DFT results

Compound & Symmetry & Method & Result \\
\hline
NbLi$_4$KO$_5$ & P$\bar{1}$ & r2SCAN & m*$_{DOS}$ (electrons) 12 mₑ; effective density of states for electrons at T = 300 K 9.8e+20 cm^-3; energy difference between the first and second conduction bands 0.00 eV; m$_h$* 3.5 mₑ; hole DOS mass m$_{dh}$ 7.7 mₑ; valence-band effective DOS at 300 K 5.3e+20 cm^-3 \\
Fr2RbAlCl6 & Fm-3m & r2SCAN+rVV10 & m*$_{DOS}$ (electrons) 0.37 mₑ; effective density of states for electrons at T = 300 K 5.7e+18 cm^-3; energy difference between the first and second conduction bands 0.91 eV; m$_h$* 4.0 mₑ; hole DOS mass m$_{dh}$ 13 mₑ; valence-band effective DOS at 300 K 1.1e+21 cm^-3 \\
UTl$_2$KBr$_8$ & P2/m & r2SCAN+rVV10 & m*$_{DOS}$ (electrons) 14 mₑ; effective density of states for electrons at T = 300 K 1.3e+21 cm^-3; splitting between the lowest CB and the next like-spin CB 0.00 eV; m$_h$* 2.3 mₑ; hole DOS mass m$_{dh}$ 2.2 mₑ; valence-band effective DOS at 300 K 8.1e+19 cm^-3 \\
Bi$_2$LaO$_4$F & P4/mmm & r2SCAN & m*$_{DOS}$ (electrons) 0.32 mₑ; effective density of states for electrons at T = 300 K 4.5e+18 cm^-3; energy difference between the first and second conduction bands 2.95 eV; m$_h$* 1.5 mₑ; hole DOS mass m$_{dh}$ 4.1 mₑ; valence-band effective DOS at 300 K 2.1e+20 cm^-3 \\
C$_6$H$_{16}$Cl$_2$CuN$_8$O$_2$S$_2$ & P2$_1$/c & r2SCAN+rVV10 & m*$_{DOS}$ (electrons) 13 mₑ; effective density of states for electrons at T = 300 K 1.2e+21 cm^-3; splitting between the lowest CB and the next like-spin CB 0.00 eV; exchange splitting between the conduction band minima of the two spin channels 2.81 eV; m$_h$* 8.3 mₑ; hole DOS mass m$_{dh}$ 6.1 mₑ \\
CrP$_3$O$_9$ & Cc & r2SCAN+U & m*$_{DOS}$ (electrons) 8.1 mₑ; effective density of states for electrons at T = 300 K 5.8e+20 cm^-3; splitting between the lowest CB and the next like-spin CB 0.00 eV; exchange splitting between the conduction band minima of the two spin channels 0.85 eV; m$_h$* 5.9 mₑ; hole DOS mass m$_{dh}$ 4.3 mₑ \\
CuAg$_4$Cl$_5$ & R3m & r2SCAN+rVV10 & m*$_{DOS}$ (electrons) 0.31 mₑ; effective density of states for electrons at T = 300 K 4.3e+18 cm^-3; energy difference between the first and second conduction bands 0.86 eV; m$_h$* 3.1 mₑ; hole DOS mass m$_{dh}$ 4.4 mₑ; valence-band effective DOS at 300 K 2.3e+20 cm^-3 \\
CrInZnSe$_4$ & Imma & r2SCAN & m*$_{DOS}$ (electrons) 1.5 mₑ; effective density of states for electrons at T = 300 K 4.8e+19 cm^-3; splitting between the lowest CB and the next like-spin CB 0.00 eV; m$_h$* 1.0 mₑ; hole DOS mass m$_{dh}$ 2.6 mₑ; valence-band effective DOS at 300 K 1e+20 cm^-3 \\
TiBiAcO$_6$ & P$\bar{3}$1c & r2SCAN & m*$_{DOS}$ (electrons) 0.94 mₑ; effective density of states for electrons at T = 300 K 2.3e+19 cm^-3; energy difference between the first and second conduction bands 0.00 eV; m$_h$* 6.0 mₑ; hole DOS mass m$_{dh}$ 13 mₑ; valence-band effective DOS at 300 K 1.2e+21 cm^-3 \\
EuCl$_3$·6H$_2$O & P2/c & r2SCAN+rVV10 & m*$_{DOS}$ (electrons) 18 mₑ; effective density of states for electrons at T = 300 K 1.9e+21 cm^-3; splitting between the lowest CB and the next like-spin CB 0.00 eV; exchange splitting between the conduction band minima of the two spin channels 3.85 eV; m$_h$* 9.6 mₑ; hole DOS mass m$_{dh}$ 9.9 mₑ \\
FrH & Pm$\bar{3}$m & r2SCAN+rVV10 & m*$_{DOS}$ (electrons) 0.64 mₑ; effective density of states for electrons at T = 300 K 1.3e+19 cm^-3; energy difference between the first and second conduction bands 2.01 eV; m$_h$* 0.69 mₑ; hole DOS mass m$_{dh}$ 1.5 mₑ; valence-band effective DOS at 300 K 4.7e+19 cm^-3 \\
VSnSbO$_6$ & P$\bar{3}$1c & r2SCAN+U & m*$_{DOS}$ (electrons) 0.33 mₑ; effective density of states for electrons at T = 300 K 4.8e+18 cm^-3; splitting between the lowest CB and the next like-spin CB 0.52 eV; m$_h$* 5.5 mₑ; hole DOS mass m$_{dh}$ 13 mₑ; valence-band effective DOS at 300 K 1.1e+21 cm^-3 \\
C$_6$Br$_2$F$_4$ & P2$_1$/c & r2SCAN+rVV10 & m*$_{DOS}$ (electrons) 0.71 mₑ; effective density of states for electrons at T = 300 K 1.5e+19 cm^-3; energy difference between the first and second conduction bands 0.02 eV; m$_h$* 4.2 mₑ; hole DOS mass m$_{dh}$ 7.4 mₑ; valence-band effective DOS at 300 K 5.1e+20 cm^-3 \\
CrSbTe & P213 & r2SCAN & m*$_{DOS}$ (electrons) 1.8 mₑ; effective density of states for electrons at T = 300 K 5.9e+19 cm^-3; splitting between the lowest CB and the next like-spin CB 0.00 eV; exchange splitting between the conduction band minima of the two spin channels 0.61 eV; m$_h$* 0.52 mₑ; hole DOS mass m$_{dh}$ 2.1 mₑ \\
P-AuBr & - & r2SCAN+rVV10 & m*$_{DOS}$ (electrons) 0.67 mₑ; effective density of states for electrons at T = 300 K 1.4e+19 cm^-3; energy difference between the first and second conduction bands 0.79 eV; m$_h$* 0.72 mₑ; hole DOS mass m$_{dh}$ 2.8 mₑ; valence-band effective DOS at 300 K 1.2e+20 cm^-3 \\
YGe$_2$TaO$_8$ & I$\bar{4}$m2 & r2SCAN & m*$_{DOS}$ (electrons) 3.6 mₑ; effective density of states for electrons at T = 300 K 1.7e+20 cm^-3; energy difference between the first and second conduction bands 0.84 eV; m$_h$* 3.2 mₑ; hole DOS mass m$_{dh}$ 5.0 mₑ; valence-band effective DOS at 300 K 2.8e+20 cm^-3 \\
BiAgSe$_2$ & P$\bar{3}$m1 & r2SCAN+rVV10 & m*$_{DOS}$ (electrons) 0.24 mₑ; effective density of states for electrons at T = 300 K 3e+18 cm^-3; energy difference between the first and second conduction bands 1.57 eV; m$_h$* 0.47 mₑ; hole DOS mass m$_{dh}$ 2.9 mₑ; valence-band effective DOS at 300 K 1.2e+20 cm^-3 \\
TlRb$_3$Cs$_2$F$_6$ & C2/m & r2SCAN & m*$_{DOS}$ (electrons) 4.2 mₑ; effective density of states for electrons at T = 300 K 2.2e+20 cm^-3; energy difference between the first and second conduction bands 0.57 eV; m$_h$* 6.3 mₑ; hole DOS mass m$_{dh}$ 7.3 mₑ; valence-band effective DOS at 300 K 4.9e+20 cm^-3 \\
Pu$_3$SrK$_4$O$_{12}$ & Im$\bar{3}$m & r2SCAN & m*$_{DOS}$ (electrons) 9.7 mₑ; effective density of states for electrons at T = 300 K 7.6e+20 cm^-3; splitting between the lowest CB and the next like-spin CB 0.00 eV; exchange splitting between the conduction band minima of the two spin channels 1.07 eV; m$_h$* 1.4 mₑ; hole DOS mass m$_{dh}$ 1.3 mₑ \\
UHTe$_2$ & R3m & r2SCAN+rVV10 & m*$_{DOS}$ (electrons) 4.4 mₑ; effective density of states for electrons at T = 300 K 2.3e+20 cm^-3; splitting between the lowest CB and the next like-spin CB 0.20 eV; m$_h$* 8.7 mₑ; hole DOS mass m$_{dh}$ 11 mₑ; valence-band effective DOS at 300 K 8.6e+20 cm^-3 \\
Na$_3$Fr$_2$H$_5$ & C2/m & r2SCAN & m*$_{DOS}$ (electrons) 0.91 mₑ; effective density of states for electrons at T = 300 K 2.2e+19 cm^-3; energy difference between the first and second conduction bands 0.37 eV; m$_h$* 3.3 mₑ; hole DOS mass m$_{dh}$ 6.3 mₑ; valence-band effective DOS at 300 K 4e+20 cm^-3 \\
C$_6$H$_2$CaO$_4$S & Pbcm & r2SCAN+rVV10 & m*$_{DOS}$ (electrons) 3.4 mₑ; effective density of states for electrons at T = 300 K 1.6e+20 cm^-3; energy difference between the first and second conduction bands 0.00 eV; m$_h$* 2.3 mₑ; hole DOS mass m$_{dh}$ 6.0 mₑ; valence-band effective DOS at 300 K 3.7e+20 cm^-3 \\
GdCeO$_2$S & P3m1 & r2SCAN & m*$_{DOS}$ (electrons) 4.4 mₑ; effective density of states for electrons at T = 300 K 2.3e+20 cm^-3; splitting between the lowest CB and the next like-spin CB 0.34 eV; exchange splitting between the conduction band minima of the two spin channels 0.21 eV; m$_h$* 29 mₑ; hole DOS mass m$_{dh}$ 15 mₑ \\
Ba$_2$KBr$_5$ & Immm & r2SCAN+rVV10 & m*$_{DOS}$ (electrons) 0.41 mₑ; effective density of states for electrons at T = 300 K 6.6e+18 cm^-3; energy difference between the first and second conduction bands 0.27 eV; m$_h$* 13 mₑ; hole DOS mass m$_{dh}$ 11 mₑ; valence-band effective DOS at 300 K 9.2e+20 cm^-3 \\